Simulation summary

compound & space group & theory & result \\
\hline
Ca$_3$Ni$_6$P$_5$ & Pmmn & r2SCAN & energy above the convex hull 54 meV atom⁻¹; cohesive energy of the solid 4.51 eV per atom; Fermi-level density of states 0.62 per eV per atom; unrenormalised electronic heat capacity coefficient 20.3 mJ/(mol K²); ρ 5.08 g/cm3 \\
Sr$_2$Mn$_2$CmO$_7$ & I4/mmm & r2SCAN+U & energy above the convex hull 10 meV atom⁻¹; Fermi-level density of states 0.07 per eV per atom; unrenormalised electronic heat capacity coefficient 0.19 ×10⁻⁴ k_B/K per atom; ρ 7.23 g/cm3; net magnetisation 0.00 μB per formula unit; ΔE$_f$ with SOC -2.785 eV per atom \\
Cs$_2$Au$_2$VTe$_4$ & C222 & r2SCAN+rVV10 & energy above the convex hull 69 meV atom⁻¹; cohesive energy of the solid 3.32 eV per atom; Fermi-level density of states 0.30 per eV per atom; unrenormalised electronic heat capacity coefficient 6.39 mJ/(mol K²); ρ 6.62 g/cm3; ΔE$_f$ with SOC -0.634 eV per atom \\
Sc$_2$RhAg & P4/mmm & r2SCAN & energy above the convex hull 12 meV atom⁻¹; cohesive energy of the solid 4.75 eV per atom; Fermi-level density of states 0.69 per eV per atom; unrenormalised electronic heat capacity coefficient 6.48 mJ/(mol K²); ρ 6.84 g/cm3 \\
YGeSe & I4/mmm & r2SCAN & energy above the convex hull 120 meV atom⁻¹; cohesive energy of the solid 4.86 eV per atom; Fermi-level density of states 0.33 per eV per atom; unrenormalised electronic heat capacity coefficient 2.34 mJ/(mol K²); ρ 5.88 g/cm3 \\
Y$_3$Ni$_6$Ge$_2$ & Im$\bar{3}$m & r2SCAN & energy above the convex hull 36 meV atom⁻¹; cohesive energy of the solid 4.93 eV per atom; Fermi-level density of states 0.30 per eV per atom; unrenormalised electronic heat capacity coefficient 7.8 mJ/(mol K²); ρ 7.42 g/cm3 \\
Ge13Si16P3 & P1 & r2SCAN & energy above the convex hull 96 meV atom⁻¹; cohesive energy of the solid 4.16 eV per atom; Fermi-level density of states 0.22 per eV per atom; unrenormalised electronic heat capacity coefficient 16.6 mJ/(mol K²); ρ 3.70 g/cm3 \\
ScWMo & Imma & r2SCAN & energy above the convex hull 62 meV atom⁻¹; cohesive energy of the solid 5.82 eV per atom; Fermi-level density of states 1.04 per eV per atom; unrenormalised electronic heat capacity coefficient 7.32 mJ/(mol K²); ρ 9.85 g/cm3; ΔE$_f$ with SOC 0.066 eV per atom \\
VAsP & C2/m & r2SCAN & energy above the convex hull 75 meV atom⁻¹; cohesive energy of the solid 4.18 eV per atom; Fermi-level density of states 0.13 per eV per atom; unrenormalised electronic heat capacity coefficient 0.90 mJ/(mol K²); ρ 5.90 g/cm3 \\
Ca2MgZn2 & Cmmm & r2SCAN & energy above the convex hull 22 meV atom⁻¹; cohesive energy of the solid 1.98 eV per atom; Fermi-level density of states 0.60 per eV per atom; unrenormalised electronic heat capacity coefficient 7.10 mJ/(mol K²); ρ 3.07 g/cm3 \\
CaHgSi & Cmcm & r2SCAN & energy above the convex hull 15 meV atom⁻¹; cohesive energy of the solid 2.87 eV per atom; Fermi-level density of states 0.32 per eV per atom; unrenormalised electronic heat capacity coefficient 2.28 mJ/(mol K²); ρ 6.40 g/cm3; ΔE$_f$ with SOC -0.483 eV per atom \\
Sc2OsRh & Fm-3m & r2SCAN & energy above the convex hull 22 meV atom⁻¹; cohesive energy of the solid 6.15 eV per atom; Fermi-level density of states 0.48 per eV per atom; unrenormalised electronic heat capacity coefficient 4.48 mJ/(mol K²); ρ 9.67 g/cm3; ΔE$_f$ with SOC -0.728 eV per atom \\